Crystal & Space group & Case & Method & Remark & Magnetic moment [μB/atom] \\
\hline
Ni$_{7}$Mg & Fm-3m, #225 & biaxially strained by -1% in the (001) plane & WC & doubtful & 0.39 \\
BaSbF$_{6}$ & C2/m, #12 & - & r²SCAN & - & 0.00 \\
C$_{20}$H$_{16}$Br$_{4}$FeS$_{8}$Se$_{8}$ & P-1, #2 & ε_[010] = -1%, uniaxial & HSE06+D3(BJ) & - & 0.09 \\
Hf$_{2}$Zr$_{4}$AgHg & Pmmm, #47 & - & r²SCAN+rVV10 & - & 0.00 \\
PdTi4N3 & P63/mmc & - & r²SCAN & - & 0.00 \\
TaNbMn$_{2}$Cr$_{2}$ & Imm2, #44 & cell parameters taken from TaNbV$_{2}$Cr$_{2}$ & PBEsol & - & 0.36 \\
Na$_{3}$Pu$_{2}$SnS$_{6}$ & C2/m, #12 & - & r²SCAN & - & 0.75 \\
AgTiF$_{6}$ & C2/m, #12 & - & r²SCAN+rVV10 & - & 0.00 \\
Mg$_{4}$IrIn & C2/c, #15 & - & r²SCAN & - & 0.00 \\
TiFeN & P4/nmm, #129 & ↑↓↑↓ spin order & AM05 & - & 0.00 \\
AlB2-type VB$_{2}$ & - & - & PBEsol & - & 0.00 \\
Ni11O18 & C2/m & - & r²SCAN+U & - & 0.00 \\